First-principles data

Calculations on BaCrPO6 (space group P312) with PBEsol+DMFT yield a largest persistent d-electron local moment in the paramagnet of 1.086 μB, a largest instantaneous d-shell magnetic moment of 1.852 μB and a quasiparticle mass enhancement of 3.200.

Calculations on Ti5MoCu4 (space group P4/mmm, #123) with PBEsol+DMFT yield a largest persistent d-electron local moment in the paramagnet of 0.597 μB, a largest instantaneous d-shell magnetic moment of 1.742 μB and a quasiparticle mass enhancement of 1.454.

Calculations on NiAs-type CrS (space group P63/mmc, #194) (on the lattice of NbS) with PBEsol+DMFT yield a largest persistent d-electron local moment in the paramagnet of 3.682 μB and a largest instantaneous d-shell magnetic moment of 3.864 μB.

With PBEsol+DMFT, we obtain for a (001) slab of FeCo4Ni7 (space group P-1, #2) (6.0 Å film) a largest persistent d-electron local moment in the paramagnet of 2.476 μB and a largest instantaneous d-shell magnetic moment of 2.716 μB.